Computed values

Compound; Space group; Method; Result
Ta3N4; P21/m; GGA-PBE; "density 13.60 g cm⁻³; formation energy with respect to competing phases -15 meV atom⁻¹; cohesive energy 7.61 eV/atom; electronic DOS g(E_F) 0.23 per eV per atom"
Cs2SBr6; Fm-3m; r²SCAN+rVV10; "density 4.36 g cm⁻³; formation energy with respect to competing phases -9 meV atom⁻¹; cohesive energy 2.49 eV/atom"